Cr<sub>6</sub>AlGe (Pm-3) was studied in r²SCAN, where its log moment slope with log volume equals 2.57.
Within r²SCAN, Mg<sub>3</sub>MnPd<sub>4</sub> (P4/mmm) is found to have a log moment slope with log volume of 0.20.
Within r²SCAN, Y<sub>2</sub>MnRh<sub>3</sub> (R-3m) is found to have a log moment slope with log volume of 0.65 and a hydrostatic bulk modulus of 132 GPa.
YbAg<sub>2</sub> (I4/mmm) was studied in r²SCAN, where its log moment slope with log volume equals -1.96 and its hydrostatic bulk modulus equals 65.6 GPa.